scheelite-type SmAsO4, T = 300 K by r2SCAN meta-GGA -> lattice thermal conductivity (k_L) 8.9 W/mK, isotopically pure lattice thermal conductivity 9.1 W/mK, lattice thermal conductivity at a grain size of 100 nm 5.7 W/mK, thermal diffusivity due to phonons 3.6 mm²/s, isochoric heat capacity Cv 2.48 MJ/(m³ K), heat-capacity-weighted anharmonic phonon linewidth as a percentage of frequency 1.1
NbFe4Sn [F-43m] by r2SCAN meta-GGA -> 4d-projected local density of states at the Fermi level per eV per niobium atom 0.20, 3d-projected local density of states at the Fermi level per eV per iron atom 0.20, 5s-projected local density of states at the Fermi level per eV per tin atom 0.017, 5p-projected local density of states at the Fermi level per eV per tin atom 0.12
Zn2SnSiP4 [I-4], lithium-on-zinc substitution (Li_Zn), crystallographic site 2c, frac. coords. [0, 0.5, 0.25] by DD-RSH-CAM -> transition level ε(0/-) measured from the VBM 0.04 eV, transition level ε(0/-) measured down from the CBM 1.99 eV
zincblende BAs, silicon-on-arsenic substitution next to a carbon-on-arsenic substitution (Si_As–C_As) by HSE06 hybrid DFT -> total magnetic moment in charge state -2 0 Bohr magnetons
HoTiGe [P4/nmm] by r2SCAN meta-GGA -> CIELAB lightness L* 74, a* 2, CIE b* -5, CIELAB chroma C* 5
Ga2Te3 [Cc], samarium-on-gallium substitution (Sm_Ga), 4a site at (0, 0.09, 0) by r²SCAN+rVV10 with HSE06 band edges (remark: 4f levels left out) -> transition level ε(0/2-) measured from the VBM 1.21 eV, transition level ε(0/2-) measured down from the CBM 0.14 eV
Mn5Rh [Amm2] by r2SCAN meta-GGA -> shortest Mn–Mn bond length 2.58 Å, nearest-neighbour bond length d(Mn–Rh) 2.67 Å
Ca2AgAuBi2 [Pm] by r²SCAN+rVV10 -> number of electrons in occupied 6p states per Bi atom 4.3, normalized first moment of the occupied Bi 6p projected density of states about E_F -2.85 eV
Cu2HgSiTe4(001) [I-42m]/CsPbBr3(100) [Pm-3m] interface by r²SCAN+rVV10 -> work of separation per unit area 0.413 J/m2, minimum distance across the interface d_min 2.48 Å, interface dipole potential 0.0750 eV
SbO(AsO4) [P212121], T = 600 K by r2SCAN meta-GGA -> intragrain lattice thermal conductivity along a for a grain size of 100 nm 3.3 W/mK, grain-interior phonon thermal conductivity parallel to b at 100 nm grain size 1.5 W/mK, lattice thermal conductivity along the c axis within a single 100 nm grain 1.9 W/mK
VGe [Cmcm] by r2SCAN meta-GGA (remark: metallic, and in good metals electrons carry most of the heat) -> B/G 1.32, longitudinal wave velocity 5.84 km s⁻¹, shear sound velocity 3.59 km s⁻¹, mean sound velocity v_m 3.96 km s⁻¹, Debye temperature θ_D 480 K, κ_min 1.2 W/mK
PtCu3 [Pm-3m], T = 600 K by r2SCAN meta-GGA (remark: metallic, and in good metals electrons carry most of the heat; by r2SCAN, their part is 230 W/(m K) at 300 K; the lattice part leaves out scattering by electrons, so may be too high) -> lattice thermal conductivity (k_L) 2.7 W/mK, isotopically pure lattice thermal conductivity 2.7 W/mK, lattice thermal conductivity at a grain size of 100 nm 2.3 W/mK, thermal diffusivity due to phonons 0.82 mm²/s, isochoric heat capacity Cv 3.27 MJ/(m³ K), heat-capacity-weighted anharmonic phonon linewidth as a percentage of frequency 4.7
Sr2MgAs2 [Ibam] by r²SCAN+rVV10 -> Mg NQCC (absolute value) 2.35 MHz, frequency of the uppermost Mg NQR line 0.701 MHz, electric field gradient V_zz at As 3.41 ×10²¹ V/m², As-site field-gradient asymmetry parameter 0.82, As NQCC (absolute value) 25.7 MHz, frequency of the uppermost As NQR line 14.2 MHz
R-3m YOF(0001) on monolayer WS2 by r²SCAN+rVV10 (remark: this method missed its lab check) -> bulk static ε_zz of the film material (z along the film normal) 11.3, optical dielectric constant of the film's bulk crystal along the film normal 3.11
Sr2ZnS3 [Pnma], iron-on-zinc substitution (Fe_Zn) by HSE06 hybrid DFT -> transition level ε(+/0) measured from the VBM 1.05 eV, transition level ε(+/0) measured down from the CBM 2.33 eV, transition level ε(0/-) measured from the VBM 2.98 eV, transition level ε(0/-) measured down from the CBM 0.40 eV
Ag2CuSiSe4 [I-4] by r2SCAN meta-GGA -> interband ε_2 at 0.5 eV 20, interband ε_2 at 0.75 eV 9.0, interband ε_2 at 1 eV 5.9, interband ε_2 at 1.25 eV 2.1, interband ε_2 at 1.5 eV 1.1, interband ε_2 at 2 eV 0.69
Zr5AgPb3 [P63/mcm] by r2SCAN meta-GGA -> formation enthalpy -0.34 eV atom⁻¹
CrSbTe [P213], T = 600 K by r2SCAN meta-GGA -> Λ_median of heat-carrying phonons 60 nm, median velocity of the phonons responsible for heat conduction 2.0 km s⁻¹, median lifetime of heat-carrying phonons 31 ps
VTaSi [P4/nmm] by HSE06 hybrid DFT -> formation enthalpy -0.24 eV atom⁻¹
Y3Co2Sn4 [C2/m] by r2SCAN meta-GGA (remark: metallic, and in good metals electrons carry most of the heat) -> B/G 1.74, longitudinal wave velocity 4.42 km s⁻¹, shear sound velocity 2.52 km s⁻¹, mean sound velocity v_m 2.80 km s⁻¹, Debye temperature θ_D 294 K, κ_min 0.65 W/mK
Sr6PdPt [R-3] by r2SCAN meta-GGA -> 11 component of the elastic stiffness tensor in Voigt notation 31.4 GPa, 12 component of the elastic stiffness tensor in Voigt notation 10.5 GPa, 13 component of the elastic stiffness tensor in Voigt notation 12.7 GPa, 33 component of the elastic stiffness tensor in Voigt notation 41.4 GPa, 44 component of the elastic stiffness tensor in Voigt notation 11.4 GPa, 14 component of the elastic stiffness tensor in Voigt notation -2.6 GPa
Sc2TeSe2 [Fddd] by r²SCAN+rVV10 -> atomic volume 25.9 Å3/atom
Cu2FeSnS4 [I-42m] by r2SCAN meta-GGA -> mean atomic spin moment of iron including its induced spin density 4 Bohr magnetons
Y3Ag3Ga8 [Immm], (Ag_Ga + Ga_Ag) defect complex, charge: 0 by r2SCAN meta-GGA -> ΔE for site exchange of a nearby atom pair 0.23 eV
ZrTaGa2 [Pnma] by r2SCAN meta-GGA -> resistivity–mean free path product along the worst axis 29.6 ×10⁻¹⁶ Ω m²
YPdAs [Pnma] by r2SCAN meta-GGA -> atomic volume 19.2 Å3/atom
MgRhPdZn [F-43m], (110) surface, 4.3 Å film by r2SCAN meta-GGA -> electronic DOS in a window of about ±0.2 eV centered on the Fermi energy 0.507 states/eV per atom
HgTh2N2 [I4/mmm] by r2SCAN meta-GGA -> nearest-neighbour bond length d(Th–N) 2.36 Å, nearest-neighbour bond length d(Hg–Th) 3.57 Å
Sc5Ag3(111) surface [P4/mmm] by r2SCAN meta-GGA -> γ_surf 1.30 J/m2
NiPtSe4 [P2/m] by r²SCAN+rVV10 -> resistivity–mean free path product along the worst axis 30.9 ×10⁻¹⁶ Ω m², transport spin polarisation 30 %
ZrTi4In [Cmmm] by r2SCAN meta-GGA (remark: With all its spins parallel, the crystal lies 7.5 meV per spin above this order in r2SCAN, which is far less than in the model. So its spins don't follow the model, and none of these values can be relied on) -> Curie–Weiss temperature -269 K
FePSe [P21/c], conduction electrons by HSE06 + SOC -> Seebeck coefficient at 600 K and a carrier concentration of 1e+18 cm⁻³ -696 μV/K, Seebeck coefficient at 600 K and a carrier concentration of 1e+19 cm⁻³ -500 μV/K, Seebeck coefficient at 600 K and a carrier concentration of 1e+20 cm⁻³ -305 μV/K, Seebeck coefficient at 600 K and a carrier concentration of 1e+21 cm⁻³ -135 μV/K